r²SCAN gives Au4VSc (P4/mmm, #123) a states at Fermi level with spin-orbit coupling of 0.23 per eV per atom.

r2SCAN+rVV10 shifted to the HSE06 gap predicts that Al2InSb3 (Cc, #9) has a calculated onset above band gap of 0.15 eV, an onset of direct absorption at 10 per μm of 2.41 eV, a direct absorption at 589 nm of 3.3 per μm and an efficiency of an ideal solar cell 0.5 μm thick by direct absorption of 24.4 %.

r2SCAN+rVV10 with HSE06 band edges predicts that potassium(111) [Im-3m] on top of RbLaO2(0001) [R-3m], fit 2 (remark: this method failed a lab check: a barrier's change between two metals on one substrate) has an electron barrier of 1.54 eV and a hole barrier of 3.20 eV.

r2SCAN+rVV10 gives CdBiCl (Cm, #8) a volume of 30 Å³/atom.